Calculated properties

Calculations on VWO4 [P-1] with HSE06 yield a theoretical band gap of 1.23 eV.
Calculations on Cs3Ba2USe6 [C2/m] with HSE06 yield a theoretical band gap of 2.25 eV.
Calculations on Rb5AlO4 [Pnma] with HSE06 yield a theoretical band gap of 2.83 eV.
With HSE06, we obtain for Be2HgSSe2 [Cmc2_1] a theoretical band gap of 2.94 eV.